Computed values

Within LDA, PrNi$_5$ intermetallic (P6/mmm, no. 191) is found to have a unit cell volume of 78.78 Å³ and a number of formula units Z of 1.
Within EAM (force field), TiTa$_2$Mo$_3$ intermetallic (P4/mmm, no. 123) is found to have a cell volume V (Z = 1) of 99.55 Å³ and a volume per atom of 16.59 Å³.
Within BEEF-vdW, NiRh$_2$Zn$_3$ intermetallic (P4/mmm, no. 123) is found to have a unit cell volume of 81.02 Å³, a number of atoms in the cell of 6 and a volume per atom of 13.50 Å³.
Within BEEF-vdW, VSnSSe3 (Pm) is found to have a unit cell volume (6 atoms) of 152.1 Å³.
YNi$_2$Ga$_4$ intermetallic (I4/mmm, no. 139) was studied in HISS, where its unit cell volume equals 210.8 Å³ and its number of atoms in the cell equals 14.
ScZrZnGa intermetallic (F$\bar{4}$3m, no. 216) was studied in r²SCAN, where its cell volume (16 atoms) equals 294.1 Å³ and its volume per atom equals 18.38 Å³.
Within r²SCAN, Sr2N2Cl (C2/c) is found to have a conventional cell volume of 398.4 Å³, a number of formula units Z of 4 and a volume per atom of 19.92 Å³.
YAl$_2$ intermetallic (P6/mmm, no. 191) was studied in r²SCAN, where its unit cell volume (3 atoms) equals 63.19 Å³.
FeSi-type CoSi was studied in PBE, where its volume of the conventional unit cell equals 87.66 Å³ and its number of formula units Z equals 4.
RbVN2 (Fd-3m) was studied in SG4, where its unit cell volume (Z = 8) equals 557.8 Å³.
Within MACE-MPA-0 (machine-learned potential), spinel CuCo$_2$S$_4$ is found to have a volume of the unit cell of 858.6 Å³, a number of atoms in the cell of 56 and a volume per atom of 15.33 Å³.
Sn3GeO5 (P21) was studied in r²SCAN, where its unit cell volume equals 296.8 Å³, its number of atoms in the cell equals 18 and its volume per atom equals 16.49 Å³.
Within r²SCAN, Cd2 Mg1 Se1 Te2 (C2, no. 5) is found to have a volume of the conventional unit cell of 347.7 Å³ and a number of atoms in the cell of 12.
TlBiTe$_2$ (thallium bismuth telluride) (R3m, no. 160) was studied in HISS, where its conventional cell volume (hexagonal axes, Z = 3) equals 427.3 Å³.
NaMgBO3 (C2/c) was studied in r²SCAN, where its conventional cell volume (24 atoms) equals 237.5 Å³.
LuGaO$_3$ (lutetium gallium oxide) (R3c, no. 161) was studied in r²SCAN, where its cell volume V (hexagonal axes) equals 334.8 Å³ and its number of atoms in the cell equals 30.